DFT results

Cd on the Mg site (Cd_Mg) in bridgmanite (MgSiO3) [Pnma, No. 62] (1 of 8 replaced) was studied in CAM-B3LYP, where its theoretical largest eigenvalue gap in the neighborhood of the Fermi level equals 10.81 eV and its theoretical occupied-unoccupied gap equals 10.81 eV. When undoped MgSiO3 (enstatite, Pbca) is measured, the band gap is 8.8 eV (300 K, normal-incidence specular reflectance).